DFT results

## chalcopyrite MgSiAs2 (I-42d)
HSE06 hybrid DFT results
cell volume V: 374.6 Å³
number of atoms in the cell: 16

## NbNi3 (P63/mmc)
r2SCAN meta-GGA results
unit-cell volume: 96.25 Å³
number of atoms in the cell: 8
volume per atom: 12.03 Å³

## CaMgCu4 (F-43m)
revTPSS results
unit cell volume: 365.5 Å³
number of formula units Z: 4

## Mg2RuIrZn2 (Pm)
PET-OMat-S (machine-learned potential) results
unit cell volume (6 atoms): 90.53 Å³

## BaCu2S2 (Pnma)
HSE06+D3 results
unit-cell volume: 367.6 Å³
number of formula units Z: 4

## Cd5Hg2S7 (R3m)
PET-OMat-S (machine-learned potential) results
cell volume (hexagonal axes, Z = 3): 1108 Å³
volume per atom: 26.38 Å³

## CaMg2PBi (P3m1)
PET-OMAD-S (machine-learned potential) results
unit-cell volume: 125.5 Å³
number of atoms in the cell: 5

## ZrAgGe (I4/mmm)
GGA-PBEsol results
conventional cell volume (12 atoms): 215.1 Å³
volume per atom: 17.93 Å³

## Ca3VSe4 (Pm-3m)
GGA-PBEsol results
unit-cell volume (Z = 1): 186.3 Å³

## Ag2SrSiS4 (I-42m)
HSE06 hybrid DFT results
cell volume: 355.0 Å³
number of atoms in the cell: 16

## Ba3RaPd2O6 (C2)
GGA-PBEsol results
unit cell volume (Z = 2): 415.5 Å³
volume per atom: 17.31 Å³

## Hg3Zn4Te7 (I-4m2)
r2SCAN meta-GGA results
cell volume (Z = 2): 878.8 Å³
volume per atom: 31.39 Å³

## Fe2O(BO3) (Pmc21)
r²SCAN+U results
cell volume (56 atoms): 552.2 Å³

## AgBi3 (Imm2)
r²SCAN+rVV10 results
unit cell volume: 230.1 Å³
number of formula units Z: 2
volume per atom: 28.76 Å³

## Pb2SnTiO6 (I4/m)
GGA-PBE results
unit cell volume (Z = 2): 264.4 Å³

## PtCo3Al4 (P4/mmm)
vdW-DF3-opt1 results
unit-cell volume: 96.40 Å³
number of atoms in the cell: 8

## Al3Ta3N8 (P-6)
DFT-LDA results
unit cell volume (Z = 1): 191.5 Å³

## Na3LiBr4 (P-43m)
r²SCAN+D3(BJ) results
unit cell volume (8 atoms): 252.4 Å³

## hexagonal TaSi2
SCAN results
unit-cell volume: 128.4 Å³
number of atoms in the cell: 9

## MnSb2Se4 (P-3m1)
r²SCAN+rVV10 results
cell volume (Z = 2): 373.7 Å³
volume per atom: 26.69 Å³

## InTaSe4 (P2/c)
vdW-DF3-opt1 results
volume of the conventional unit cell: 293.0 Å³
number of formula units Z: 2

## Cu6Pb (R-3m)
GFN1-xTB (tight binding) results
remark: doubtful: it relaxed to a cell whose proportions differ from the given one's by over 8%
unit cell volume (hexagonal axes): 333.3 Å³
number of atoms in the cell: 21

## Ba2TiPoO6 (Fm-3m)
r2SCAN meta-GGA results
unit cell volume: 590.8 Å³
number of formula units Z: 4
volume per atom: 14.77 Å³

## La2Sc (Cmcm)
HISS results
remark: doubtful: it relaxed to a cell whose proportions differ from the given one's by over 8%
volume of the conventional unit cell (12 atoms): 422.7 Å³
volume per atom: 35.23 Å³

## CaCu3Si2Ge2O12 (C2/m)
GGA-PBEsol results
cell volume V (40 atoms): 356.2 Å³

## scheelite-type EuWO4
HSE06+D3 results
remark: D3 may have made this false
volume of the unit cell: 341.8 Å³
number of atoms in the cell: 24

## TaZrCN (Pmm2)
DFT-LDA results
unit cell volume: 89.62 Å³
number of formula units Z: 2
volume per atom: 11.20 Å³

## Ti4AlGeC2 (P-6m2)
rVV10 results
unit cell volume (Z = 1): 111.2 Å³

## MgH2 (Fm-3m)
DFT-LDA results
unit cell volume: 101.9 Å³
number of formula units Z: 4

## CuRhTe4 (P2/m)
r2SCAN meta-GGA results
cell volume V: 154.4 Å³
number of atoms in the cell: 6

## CsMnIn2Cl5 (I4/mcm)
r²SCAN+U+rVV10 results
volume of the unit cell (Z = 4): 1051 Å³

## KOsO2F2 (I4/mcm)
r²SCAN+rVV10 results
unit-cell volume: 347.8 Å³
number of formula units Z: 4